At the r2SCAN with HSE06 band edges level, the point defect Al_{Si} in Ho2Si4CN6 (P21/c) (site 4e, (x, y, z) = (0.18, 0.23, 0.66), μ limit with the lowest defect E_form) (remark: further charges may be stable) shows a defect formation energy at the valence band maximum (q = +1) of 3.01 eV, a defect formation energy at the valence band maximum (q = 0) of 2.71 eV and a defect formation energy at the valence band maximum (q = -1) of 3.26 eV.
According to r2SCAN, Co6RhIr (P-6m2) has an elastic stiffness C11 of 358 GPa, an elastic stiffness C12 of 215 GPa, an elastic stiffness C13 of 148 GPa, an elastic stiffness C33 of 426 GPa and an elastic stiffness C44 of 80.5 GPa.
At the r2SCAN+rVV10 level, Sr8Pd2N (C2/m) shows an ω_p of 2.21 eV, a r.m.s. Fermi speed of 3.45 ×10⁵ m/s, a product of electrical resistivity ρ and carrier mean free path λ of 38.9 ×10⁻¹⁶ Ω m², a smallest intraband plasma frequency of 1.91 eV, a largest principal plasma frequency of 2.43 eV and a ρλ product along the best axis of 30.9 ×10⁻¹⁶ Ω m².
At the HSE06 + spin-orbit coupling level, free holes in Bi3ScO6 (P21/c) shows a thermoelectric power at 900 K and a carrier density of 1e+18 cm⁻³ of 782 μV K⁻¹, a thermoelectric power at 900 K and a carrier density of 1e+19 cm⁻³ of 583 μV K⁻¹, a thermoelectric power at 900 K and a carrier density of 1e+20 cm⁻³ of 386 μV K⁻¹ and a thermoelectric power at 900 K and a carrier density of 1e+21 cm⁻³ of 192 μV K⁻¹.
According to r2SCAN, La2Ti3O9 (P-1) has an elastic stiffness C44 of 47.4 GPa, an elastic stiffness C55 of 21.9 GPa, an elastic stiffness C66 of 50.7 GPa, an elastic stiffness C14 of 9.3 GPa, an elastic stiffness C15 of 9.3 GPa and an elastic stiffness C16 of -1.3 GPa.
According to r2SCAN with HSE06 band edges, the point defect C_{O} in xenotime TbPO4 (at the allowed chemical potentials that minimize its formation energy) (remark: further charges may be stable) has a defect formation energy at the valence band maximum (q = +2) of 0.39 eV, a defect formation energy at the valence band maximum (q = +1) of 1.99 eV, a defect formation energy at the valence band maximum (q = 0) of 4.33 eV, a defect formation energy at the valence band maximum (q = -1) of 8.51 eV and a defect formation energy at the valence band maximum (q = -2) of 13.71 eV.
According to r2SCAN with HSE06 band edges, Ho on Zn's site in Mg2ZnSeS2 (Cmc21) (remark: further charges may be stable) has a ZPL energy for hole capture by the 0 charge state of 3.41 eV, a d_FC (hole capture, initial charge state 0) of 0.65 eV, an average phonon energy ⟨ħω⟩ for hole trapping at a defect of charge 0 of 28 meV, a lower limit of the Huang-Rhys parameter for hole capture at q = 0 of 23.2, a classical energy barrier for hole capture by multiphonon emission at charge 0 of 2.91 eV and a photoluminescence peak energy for radiative recombination of a valence-band hole with the defect in charge state 0 of 2.76 eV.
At the r2SCAN level, La2HTe2F (P-6m2) shows a mean net atomic charge of La from Bader analysis of 1.88 e, a mean net atomic charge of H from Bader analysis of -0.63 e, a mean net atomic charge of Te from Bader analysis of -1.14 e and a mean net atomic charge of F from Bader analysis of -0.84 e.
At the r2SCAN+rVV10 level, CsTmS2 (P63/mmc) shows a density-of-states mass of conduction electrons of 1.1 m_e, an effective density of states at the conduction band edge at room temperature of 2.9e+19 per cm³, an E_CB2 − E_CB1 of 0.42 eV, a m_h* of 1.2 m_e, a hole DOS effective mass of 3.6 m_e and a VB effective density of states at room temperature of 1.7e+20 per cm³.
According to r2SCAN+rVV10 shifted to the HSE06 gap, Tl2OsBr2Cl4 (C2/m) has a calculated absorption onset relative to the band gap of 0.10 eV, a photon energy at which the direct absorption coefficient reaches 10 μm⁻¹ of 2.50 eV, a 589 nm absorption coefficient due to k-conserving transitions of 1.9 per μm and a maximum theoretical PV efficiency for a 0.5-micrometer-thick absorber (direct absorption only) of 20.9 %.
According to r2SCAN, Pd8Ga2Si (C2/m) has a heat of formation of -0.55 eV atom⁻¹.
At the r2SCAN+rVV10 level, Ni3Ag3Sn2(11-20) surface (R-3m) (6.5-Å-thick slab) shows an E_vac − E_F of 4.67 eV.
At the r2SCAN+rVV10 level, Cs2LiLuAs2 (Ibam) shows an energy separation between the two highest valence bands of 0.53 eV.
According to r2SCAN+U, BiCo(PO4)2 (P-3m1) has an electric field gradient (EFG) V_zz at bismuth nuclei of -28.1 ×10²¹ V/m², a η_Q(Bi) of 0.00, a magnitude of the Bi quadrupole coupling constant of 287 MHz, a highest Bi NQR frequency of 47.8 MHz, an electric field gradient (EFG) V_zz at cobalt nuclei of -22.9 ×10²¹ V/m² and a η_Q(Co) of 0.10.
At the rev-vdW-DF2 level, 1T-TiSe2 (P-3m1) (P = 4 GPa, initial space group P-3c1) (remark: doubtful) shows a near-Fermi-level density of states (DOS, window half-width ≈ 0.4 eV) of 0.330 states/eV per atom.
At the r2SCAN+rVV10 level, monolayer SnSe supported on IrTe2 shows an ideal work of separation (unrelaxed) of 0.412 J/m^2, a vertical separation d_z at the interface of 3.208 angstrom, a contact work function of 5.115 eV and a shift of the vacuum level caused by the 2D overlayer of -0.481 eV.
At the r2SCAN level, YAu4 (I4/mmm) (remark: without LO-TO splitting) shows a highest-frequency Γ mode without LO–TO splitting of 172 cm-1.
At the HSE06 level, Mn(SO4)2 (C2/m) shows a size of the largest magnetic moment inside any manganese atomic sphere of 2.75 μ_B.
According to r2SCAN, InGa6N4Sb3 (Cm) has a calculated bandgap energy of 0.00 eV.
According to r2SCAN, In8Ga3 (C2/m) has a heat of formation of 0.05 eV atom⁻¹.
At the r2SCAN+rVV10 level, the Mössbauer signal from 121Sb nuclei in Na3BaSr2Sb3 (Amm2) shows an average isomer shift relative to InSb of 1.38 mm/s.
According to r2SCAN+U+rVV10, MnGeO2 (P21) has a rate of change of the band gap with pressure of -115 meV/GPa, a calculated band-gap deformation potential dE_g/d ln V of 5.94 eV, a calculated direct-gap volume deformation potential a_V of 5.06 eV, a d ln μ/d ln V of the magnetic moment μ of 0.10 and a bulk modulus (K) of 51.6 GPa.
According to DD-r2SCANH with spin-orbit coupling, AgIn2AsS2 (I-4m2) has a calculated bandgap energy of 0.83 eV.
According to r2SCAN+rVV10, GeSiTe3 (P-31m) has a n(Ge 4s) per atom summed over filled states of 1.8, an E_F-referenced center of mass of the occupied Ge 4s partial DOS of -7.54 eV, a n(Ge 4p) per atom summed over filled states of 2.3, a n(Si 3p) per atom summed over filled states of 2.6, a n(Te 5s) per atom summed over filled states of 1.8 and an E_F-referenced center of mass of the occupied Te 5s partial DOS of -10.97 eV.